formula; space group; method; remark; bulk modulus divided by modulus of rigidity; longitudinal wave speed cL [km s⁻¹]; transverse sound velocity [km s⁻¹]; average sound velocity [km s⁻¹]; θD [K]; minimum lattice thermal conductivity [W/m-K]
RbInS₂; C2/c; r²SCAN+rVV10; -; 2.56; 3.47; 1.76; 1.97; 190; 0.41
La₄NiZn₃; P4/mmm; DFT (r2SCAN); metallic, and in good metals electrons carry most of the heat; 3.88; 3.27; 1.43; 1.62; 164; 0.40
IrTeSe2; P1; DFT (r2SCAN); -; 1.91; 3.37; 1.87; 2.09; 214; 0.47
BaYAu₂Ge₂; P3̄m1; DFT (r2SCAN); metallic, and in good metals electrons carry most of the heat; 2.15; 3.60; 1.93; 2.16; 221; 0.49
Y₈Bi₃Te₄Se; R3̄m; r²SCAN+rVV10; metallic, and in good metals electrons carry most of the heat; 1.79; 4.10; 2.32; 2.58; 250; 0.51
WFe₃Si₂; P4/mmm; DFT (r2SCAN); metallic, and in good metals electrons carry most of the heat; 1.52; 6.49; 3.84; 4.26; 567; 1.6
SrMgNiZn₂; Imm2; DFT (r2SCAN); metallic, and in good metals electrons carry most of the heat; 2.53; 3.99; 2.03; 2.28; 249; 0.60
NbAuAl₂; P4/mmm; DFT (r2SCAN); metallic, and in good metals electrons carry most of the heat; 2.05; 5.38; 2.92; 3.26; 384; 0.98
C₂H₈Cl₅Hg₂N; P2₁/c; r²SCAN+rVV10; -; 2.51; 2.36; 1.20; 1.35; 162; 0.43
Ca2MnIr3; R-3m; DFT (r2SCAN); metallic, and in good metals electrons carry most of the heat; 2.58; 4.34; 2.20; 2.46; 280; 0.71
Ba₆NiAg; P3̄1c; DFT (r2SCAN); metallic, and in good metals electrons carry most of the heat; 1.89; 2.26; 1.26; 1.40; 112; 0.19
Ta4ZnGe; P4/mcc; DFT (r2SCAN); metallic, and in good metals electrons carry most of the heat; 1.65; 5.11; 2.96; 3.28; 383; 0.94